First-principles data

Compound  Space group  Functional  Specific heat capacity at constant volume c_V (T = 298 K) [kJ/(kg K)]
FeMg14O16Zn  #123  r2SCAN+U  0.834
Br8K6Mg  #225  r2SCAN+rVV10  0.406
C4H4ON2S  P-1  r2SCAN+rVV10  0.934
CsI3  #62  r2SCAN+rVV10  0.192
Fe-langasite Fe3O14Si2Sr3Ta  -  r2SCAN+U  0.473
B2BeNa2O5  #15  r2SCAN  0.970
BaGa2O6Si  #15  r2SCAN  0.451
AsBaMn2P  #107  r2SCAN  0.332
AgHoTe2  #113  r2SCAN+rVV10  0.185
AsGeP  #5  r2SCAN+rVV10  0.377
BaCaFeN2  #12  r2SCAN  0.403
FeS4Zr2  #8  r2SCAN  0.426